DFT results

Q: What does DFT-r2SCAN give for CaAu2Zn9 [#141]?
A: The colour CIELAB (L*) is 86, the colour CIELAB (a*) is 1, the colour CIELAB (b*) is 0.00 and the colour CIELAB (C*) is 1.

Task: estimate the DFT-r2SCAN result for CaScAu4Ga2 [#166].
Answer: colour CIELAB (L*) 85, colour CIELAB (a*) 2, colour CIELAB (b*) 11 and colour CIELAB (C*) 11

Task: estimate the DFT-r2SCAN result for BaHfPt [P4/nmm].
Answer: colour CIELAB (L*) 71, colour CIELAB (a*) 4, colour CIELAB (b*) 6 and colour CIELAB (C*) 7

Task: estimate the DFT-r2SCAN result for VWMo6 [#123].
Answer: colour CIELAB (L*) 81, colour CIELAB (a*) 1, colour CIELAB (b*) 0.00 and colour CIELAB (C*) 1